DFT results

* Ni3Sb2As2 (space group P21/c, No. 14): r2SCAN+rVV10 unit cell volume (Z = 2) 236.2 Å³
* Ce2O2Se (space group P-3m1): DFT (r2SCAN) conventional cell volume 99.80 Å³, number of atoms in the cell 5
* Nb4TaW (space group P2/m, No. 10): DFT (PBEsol) volume of the unit cell (6 atoms) 102.9 Å³
* Na2CaZrF8 (space group I-4): PBE0 volume of the conventional unit cell (24 atoms) 317.5 Å³
* La3Sn2Ge3 (space group Cmcm, No. 63): r2SCAN+rVV10 unit-cell volume 864.6 Å³, number of formula units Z 4
* Ti4S2Se5Te (space group P3m1): rev-vdW-DF2 unit cell volume 257.8 Å³, number of formula units Z 1
* chalcopyrite In0.5Ga0.5P (space group I-42d, No. 122): DFT (r2SCAN) cell volume 364.8 Å³, number of atoms in the cell 16
* Tl2Ga2S3Se (space group Cm, No. 8): rVV10 unit cell volume (16 atoms) 432.2 Å³
* PdZn3Al12 (space group P4/mmm, No. 123): DFT (r2SCAN) volume of the unit cell 248.5 Å³, number of formula units Z 1
* niccolite (nickel monoarsenide): PET-OMAD-S (machine-learned potential) volume of the unit cell (4 atoms) 55.88 Å³, volume per atom 13.97 Å³
* RbInSnBr6 (space group P312, No. 149): r2SCAN+rVV10 conventional cell volume 335.4 Å³, number of atoms in the cell 9
* C13H14BrNO4 (space group C2, No. 5): r2SCAN+rVV10 cell volume 1307 Å³, number of atoms in the cell 132